NbIr3 (No. 221) | PBEsol | unit cell volume (4 atoms) 58.48 Å³ | volume per atom 14.62 Å³